First-principles data

We ran r2SCAN meta-GGA on LaFe4Al8 (I4/mmm) and found that its elastic shear modulus is 79.7 GPa, its elastic modulus is 192 GPa, its lateral contraction ratio ν is 0.20, its crystal density is 4.83 g/cm³, its bulk modulus under hydrostatic loading is 107 GPa and its universal anisotropic index is 0.38.

We ran r2SCAN meta-GGA on rhombohedral Mg<sub>4</sub>IrAu<sub>2</sub> (No. 166) and found that its elastic shear modulus is 38.9 GPa, its elastic modulus is 101 GPa, its lateral contraction ratio ν is 0.31, its crystal density is 8.90 g/cm³, its bulk modulus under hydrostatic loading is 86.9 GPa and its universal anisotropic index is 0.13.

We ran r2SCAN meta-GGA on UIrAl (P-62m) and found that its elastic shear modulus is 56.7 GPa, its elastic modulus is 151 GPa, its lateral contraction ratio ν is 0.33, its crystal density is 13.3 g/cm³, its bulk modulus under hydrostatic loading is 142 GPa and its universal anisotropic index is 0.27.

When orthorhombic ScAl<sub>3</sub>N<sub>4</sub> (No. 38) is calculated with r2SCAN meta-GGA, the elastic shear modulus is 88 GPa and the elastic modulus is 229 GPa.